Crystal & Symmetry & Case & Theory & Remark & Result \\
\hline
WRh3Ga2 & P4/mmm & - & r²SCAN & - & ρλ figure of merit along the worst transport axis 13.7 ×10⁻¹⁶ Ω m² \\
VNi$_{15}$Al$_4$ & P4/mmm, tetragonal & - & r²SCAN & - & K$_0$ 210 GPa \\
CsLu3Cu2Te6 & C2/m & - & r2SCAN+rVV10 & - & avg. Bader vol. (Cs) 40.9 Å^3; avg. Bader vol. (Lu) 15.4 Å^3; avg. Bader vol. (Cu) 15.3 Å^3; avg. Bader vol. (Te) 42.0 Å^3 \\
Rb3YAc2S6 & C2/m & - & HSE06 & - & calculated VBM–CBM gap 3.59 eV \\
CaZnH$_4$ & Cmcm, orthorhombic & - & r²SCAN & - & r2SCAN band gap without spin-orbit coupling 3.40 eV \\
C$_{11}$H$_{20}$Cl$_3$NO$_3$ & P2$_1$, monoclinic & - & r²SCAN & - & r2SCAN band gap without spin-orbit coupling 4.39 eV \\
Rb$_2$LaPaS$_4$ & P2/m, monoclinic & - & r2SCAN+rVV10 & - & ΔE$_f$ -1.93 eV atom⁻¹ \\
Rh5Sn3 & Cmmm & - & r²SCAN & - & K$_0$ 192 GPa \\
LaZnGa & P6$_3$/mmc, hexagonal & - & r²SCAN & - & 5d-projected local density of states at the Fermi level per eV per lanthanum atom 0.75; 4f-projected local density of states at the Fermi level per eV per lanthanum atom 0.044; 3d-projected local density of states at the Fermi level per eV per zinc atom 0.012; 4s-projected local density of states at the Fermi level per eV per gallium atom 0.005; 4p-projected local density of states at the Fermi level per eV per gallium atom 0.25 \\
Ga$_3$Al$_2$P$_3$S$_3$ & Pmm2, orthorhombic & - & r2SCAN shifted to the HSE06 gap & - & calculated excess of the optical onset over the energy gap 0.66 eV; direct-transition absorption onset at α = 10 × 10⁴ cm⁻¹ 4.02 eV; α$_{dir}$(589 nm) 0.00 per μm; ideal solar conversion efficiency of a 0.5 micron thick PV cell without phonon-assisted absorption 1.9 % \\
Zr$_6$InAl & P4/mmm, tetragonal & - & r²SCAN & - & σ$_{abs}$/V for a small spherical nanoparticle in water at λ = 400–700 nm 14 μm²/μm³; σ$_{abs}$/V for a small spherical nanoparticle in water at λ = 700–1350 nm 4.4 μm²/μm³ \\
BaSr$_2$CaTe$_4$ & P2/m, monoclinic & (100) in-plane biaxial strain of +0.5% & HISS & - & calculated VBM–CBM gap 2.65 eV \\
NbRhSb & F-43m & - & r²SCAN & - & magnitude of the Nb spin magnetic moment with spin-orbit coupling 0.68 μB; total m$_s$ (with SOC) 0.98 μB per formula unit \\
double perovskite Sr$_2$GdRuO$_6$ & - & - & r2SCAN with the gap of HSE06, with independent particles & - & Im(ñ) of the film at 365 nm 0.59; refractive index n of the film at 365 nm 2.44 \\
In$_3$S$_4$ & Cmmm, orthorhombic & - & PET-MAD-S 1.6 (machine-learned potential) & - & minimum optical phonon frequency ω$_{min}$ at the Γ point (imaginary modes negative) 45.95 1/cm \\
Cs$_4$PtTe & P4/mmm, tetragonal & - & r²SCAN & - & energy above hull (E$_{hull}$) 37 meV atom⁻¹; atomisation energy per atom 2.44 eV atom⁻¹; ρ 4.54 g/cm3; ΔE$_f$ with SOC -0.622 eV atom⁻¹ \\
Y$_2$Pd$_2$Sn & Immm, orthorhombic & - & r²SCAN & - & Im ε$_{inter}$ at ħω = 3 eV 8.8; Im ε$_{inter}$ at ħω = 5 eV 8.6 \\
C6H2Cl3OTl & C2/c & - & r2SCAN+rVV10 & - & 44 component of the elastic stiffness tensor in Voigt notation 6.3 GPa; 55 component of the elastic stiffness tensor in Voigt notation 12.0 GPa; 66 component of the elastic stiffness tensor in Voigt notation 5.0 GPa; 15 component of the elastic stiffness tensor in Voigt notation 0.8 GPa; 25 component of the elastic stiffness tensor in Voigt notation 3.2 GPa; 35 component of the elastic stiffness tensor in Voigt notation -1.6 GPa \\
V$_5$Ga$_2$C$_3$ & R-3m, rhombohedral & - & SG4 & - & N(E) within ~0.2 eV of E$_F$ 0.513 states/eV per atom \\
amorphous Ag5Se70Te25 & - & - & r2SCAN+rVV10 & a learned potential made the glass; its conductivities tend to be high & 300 K min. thermal conductivity (Cahill-Pohl) 0.25 W/(m K); high-T Cahill-Watson-Pohl minimum thermal conductivity 0.25 W/(m K); compressional wave velocity 2.17 km/s; shear sound velocity 1.14 km/s \\
YVO$_4$ & I4$_1$/amd, tetragonal & (101) face, outermost layer Y, subsurface 2 O, from the bulk band edges & r²SCAN & - & surface electron affinity χ 2.68 eV \\
Cu$_2$CdGeTe$_3$S & Cm, monoclinic & - & HSE06+SOC & - & σ/τ (undoped, 600 K) 0.0045 ×10¹⁸ per Ω m s; σ/τ (undoped, 900 K) 0.077 ×10¹⁸ per Ω m s \\
La$_3$MgPd$_8$ & R3m, rhombohedral & - & r²SCAN & - & 5d-projected local density of states at the Fermi level per eV per lanthanum atom 0.46; 4f-projected local density of states at the Fermi level per eV per lanthanum atom 0.048; 4d-projected local density of states at the Fermi level per eV per palladium atom 0.17 \\
Ni2Pd5Cu4Au & P4/mmm & double counting: fixed, bands: pbesol, kelvin: 600 & PBEsol+DMFT at 600 K with a fixed double counting & - & minimum of the magnetic-ion character at the VBM and at the CBM (DMFT, 0 if gapless or if the gap is set by a wide band) 0.00 % \\
WAlB MAB phase & - & - & r²SCAN & - & W RMS displacement per axis at 0 K 0.025 Å; Al RMS displacement per axis at 0 K 0.046 Å; B RMS displacement per axis at 0 K 0.054 Å \\
BaIn(BF4)F2 & P1 & electrons & r2SCAN+SOC & - & peak thermoelectric power factor per relaxation time at room temperature 3.8 ×10¹⁰ W/(m K² s); peak thermoelectric power factor per relaxation time at 600 K 12 ×10¹⁰ W/(m K² s); peak thermoelectric power factor per relaxation time at 900 K 21 ×10¹⁰ W/(m K² s) \\
La$_2$MgZn$_{16}$ & R3m, rhombohedral & - & r²SCAN & - & avg. Bader charge (La) 1.37 e; avg. Bader charge (Mg) 1.53 e; avg. Bader charge (Zn) -0.27 e \\
CaLaSbTe & R3m, rhombohedral & - & r2SCAN+rVV10 & - & Ca-site V$_{zz}$ 0.119 ×10²¹ V/m²; η of the EFG at Ca 0.00; magnitude of C$_Q$(Ca) 0.118 MHz; highest pure quadrupole resonance frequency of calcium 0.025 MHz; La-site V$_{zz}$ 1.22 ×10²¹ V/m²; η of the EFG at La 0.00 \\
LaAg2Pb2 & I4/mmm & - & HSE06 & doubtful: it includes the strain energy of another functional's geometry & ΔE$_f$ -0.32 eV atom⁻¹ \\
monoclinic CePb2Rb3Se6 & C2/m & - & r2SCAN+rVV10 & - & mean atomic volume 32.1 Å³ per atom \\
CsBeInI$_4$ & P2$_1$/m, monoclinic & - & r2SCAN+rVV10 & - & shortest Be–I distance 2.41 Å; shortest In–I distance 3.40 Å; shortest Cs–I distance 3.75 Å \\
ScTi$_5$In$_2$ & Amm2, orthorhombic & - & r²SCAN & - & Curie point 358 K; mean-field estimate of the ordering temperature 572 K \\